{"compound": "ordered Hg0.5Zn0.5Te", "space_group": "P-4m2", "method": "PET-MAD-S 1.6+D3(BJ) (machine-learned potential)", "unit cell volume (4 atoms) [Å³]": 124.8}
{"compound": "Ca2ZnWO6", "space_group": "I4/m", "method": "DFT-r2SCAN", "conventional cell volume (20 atoms) [Å³]": 234.2, "volume per atom [Å³]": 11.71}